First-principles data

Calculations on LiZn2InO4 (No. 121) with rMS-RPBEl yield a cell volume (16 atoms) of 206.1 Å³ and a volume per atom of 12.88 Å³. Calculations on Li3CdSc8Ni4 (No. 139) with DFT (r2SCAN) yield a cell volume V (Z = 2) of 599.1 Å³. Calculations on Nb6Mn4AgPd (No. 139) with SevenNet-0 (machine-learned potential) yield a conventional cell volume (Z = 2) of 375.6 Å³ and a volume per atom of 15.65 Å³. With DFT (PBEsol), we obtain for YScB4 (No. 71) a unit cell volume of 130.5 Å³ and a number of formula units Z of 2. With DFT (PBEsol), we obtain for TaAl5 (R32) a unit cell volume (hexagonal axes) of 287.7 Å³ and a number of formula units Z of 3. Calculations on Co6CrGe6 (No. 191) with DFT (PBE) yield a conventional cell volume (13 atoms) of 168.6 Å³ and a volume per atom of 12.97 Å³. With optPBE-vdW, we obtain for FeNi2Au (R-3m) a unit cell volume (hexagonal axes, Z = 3) of 160.7 Å³ and a volume per atom of 13.39 Å³. Calculations on V3Be7Si2 (No. 160) with DFT (r2SCAN) yield a unit cell volume (hexagonal axes) of 355.3 Å³ and a number of atoms in the cell of 36. Calculations on ZrTi3Si2Ge2 (No. 25) with DFT (PBE) yield a unit cell volume (8 atoms) of 131.4 Å³. With DFT (r2SCAN), we obtain for BaScAuTe3 (No. 11) a unit cell volume (Z = 2) of 377.3 Å³. With DFT (r2SCAN), we obtain for LiBaPuS3 (No. 63) a unit cell volume of 593.0 Å³ and a number of formula units Z of 4. With DFT (LDA), we obtain for ferroelectric LiTaO3 (R3c) a volume of the conventional unit cell (hexagonal axes, Z = 6) of 305.6 Å³. With rev-vdW-DF2, we obtain for NiAl5 (No. 164) a unit-cell volume (6 atoms) of 90.56 Å³ and a volume per atom of 15.09 Å³. With DFT (LDA), we obtain for Ca3BeN2O (No. 123) a unit cell volume of 94.92 Å³ and a number of atoms in the cell of 7. Calculations on CuAuAgIn (No. 25) with DFT (PBEsol) yield a unit cell volume (Z = 2) of 132.8 Å³. With r2SCAN+D3(BJ), we obtain for TaPtS3Se (P3m1) a unit cell volume of 118.4 Å³, a number of formula units Z of 1 and a volume per atom of 19.74 Å³. With r2SCAN+D3(BJ), we obtain for CsAlBiH (P3m1) a unit-cell volume (Z = 1) of 119.1 Å³. Calculations on Ca2ThGeMo2O12 (No. 88) with hybrid DFT (HSE06) yield a unit cell volume (72 atoms) of 930.2 Å³ and a volume per atom of 12.92 Å³. With Stillinger-Weber (force field), we obtain for Cd3ZnS4 (No. 8) a cell volume of 751.4 Å³ and a number of formula units Z of 4. With r2SCAN+rVV10, we obtain for cesium tetrabromoaluminate (CsAlBr4) (No. 88) a unit cell volume (Z = 4) of 908.2 Å³. With r2SCAN+rVV10, we obtain for RbBaSb (No. 194) a volume of the conventional unit cell of 237.5 Å³ and a number of formula units Z of 2. Calculations on HfZr2CN2 (No. 107) with DFT (PBEsol) yield a unit cell volume (Z = 2) of 143.7 Å³ and a volume per atom of 11.98 Å³. Calculations on β-LuAlB4 with DFT (PBE) yield a unit cell volume of 235.9 Å³ and a number of atoms in the cell of 24. With DFT (r2SCAN), we obtain for Heusler YCu2In (Fm-3m) a cell volume V of 287.0 Å³ and a number of atoms in the cell of 16.